Simulation summary

Task: estimate the PBEsol+SOC result for MoPt3 in Pm-3m.
Answer: net moment 1.51 μB/formula unit